DFT results

NdN (Fm-3m); r2SCAN+rVV10; cell volume V (Z = 4): 136.5 Å³
CaNdAlO₄ (Cmmm); r²SCAN; cell volume V: 329.0 Å³; number of formula units Z: 4
Cs3AgGe4 (P-4m2); r²SCAN; unit cell volume (8 atoms): 305.5 Å³
fct CoPt; MEAM (force field); cell volume V (2 atoms): 27.01 Å³
B1 lanthanum monophosphide; PBEsol; volume of the conventional unit cell (Z = 4): 213.7 Å³
W₂S₃Se (P3̄m1); MACE-MPA-0+D3(BJ) (machine-learned potential); unit cell volume: 220.8 Å³; number of formula units Z: 2
Rh2UO6 (P42/mnm); r²SCAN; unit cell volume (Z = 2): 212.6 Å³; volume per atom: 11.81 Å³
Y₅Fe₂Te₂ (Cmcm); r²SCAN; unit cell volume (Z = 4): 925.9 Å³
Ge2YGaTe5 (R3m); rev-vdW-DF2; conventional cell volume (hexagonal axes, Z = 3): 791.2 Å³
LiLa₂Ni₄Ge₃ (P4mm); r²SCAN; cell volume (10 atoms): 174.0 Å³
Pb₆SSe₅ (C2/m); PBE; cell volume (24 atoms): 709.6 Å³; volume per atom: 29.57 Å³
TiAu₂Al (P4/mmm); PBEsol; unit cell volume: 64.76 Å³; number of formula units Z: 1; volume per atom: 16.19 Å³
Cu₂TiS₃ (P2₁/m); r2SCAN+rVV10; conventional cell volume (Z = 2): 214.3 Å³
Ba₂SrUO₆ (P2₁/c); r²SCAN; unit-cell volume (Z = 2): 348.6 Å³; volume per atom: 17.43 Å³
rock-salt NaCl (Fm3̄m); r²SCAN; unit cell volume: 175.0 Å³; number of formula units Z: 4
Ca₄Ir₄Ru₃Au (P2/m); r²SCAN; cell volume: 216.3 Å³; number of formula units Z: 1